Computed values

Compound & Symmetry & Functional & Remark & Result \\
\hline
Hf2ZrMoN4 & P4mm & DFT-r2SCAN & - & unit cell volume (Z = 1) 91.54 Å³ \\
LuOF & No. 166 & DFT-PBE & - & unit cell volume (hexagonal axes, 18 atoms) 230.0 Å³ \\
K₂O & No. 136 & DFT-PBEsol & - & unit cell volume (6 atoms) 152.4 Å³ \\
Ag3AsSe4 & I-42m & DFT-r2SCAN & - & unit cell volume 418.2 Å³; number of formula units Z 2 \\
NiZr₂Si & No. 11 & N12 & - & unit cell volume 136.2 Å³; number of atoms in the cell 8 \\
Mo₇Zr & No. 123 & PET-MAD-S 1.6 (machine-learned potential) & - & unit cell volume 130.6 Å³; number of formula units Z 1 \\
Mn₄SrO₈ & No. 166 & SevenNet-l3i5 (machine-learned potential) & - & unit cell volume (hexagonal axes, 39 atoms) 564.7 Å³ \\
Zn₄Ba₄Ge₁₉ & No. 217 & DFT-r2SCAN & - & unit cell volume 1228 Å³; number of formula units Z 2; volume per atom 22.75 Å³ \\
Ca4FeO5 & R-3m & r²SCAN+rVV10 & - & unit cell volume (hexagonal axes) 763.8 Å³; number of formula units Z 6 \\
Ir₃Rb₂CsS₆ & No. 8 & MACE-MPA-0 (machine-learned potential) & - & unit cell volume (Z = 2) 537.6 Å³ \\
GaVO₂ & No. 166 & rMS-RPBEl & doubtful: the cells may be in different spin or electronic states, so their differences needn't come from the stated change & unit cell volume (hexagonal axes) 136.7 Å³; number of formula units Z 3 \\
Sn₃Al₂Pd₃ & No. 166 & DFT-r2SCAN & - & unit cell volume (hexagonal axes) 446.1 Å³; number of atoms in the cell 24; volume per atom 18.59 Å³ \\
TiBiNaO₄ & No. 57 & r²SCAN+rVV10 & - & unit cell volume (28 atoms) 375.8 Å³ \\
AlPt₄Fe₃ & No. 47 & DFT-PBEsol & - & unit cell volume 108.8 Å³; number of atoms in the cell 8 \\
CdSr₂PAs & No. 11 & DFT-r2SCAN & - & unit cell volume 285.2 Å³; number of formula units Z 2 \\
Na3LiBrCl3 & Imm2 & SevenNet-l3i5+D3(BJ) (machine-learned potential) & - & unit cell volume (32 atoms) 875.5 Å³; volume per atom 27.36 Å³ \\